crystal	space group	functional	energy separation between the spin-up and spin-down valence band maxima [eV]	opposite-spin conduction band edge above the CBM [eV]
K2Pa2Se5	Cmce	r²SCAN+rVV10	1.24	0.18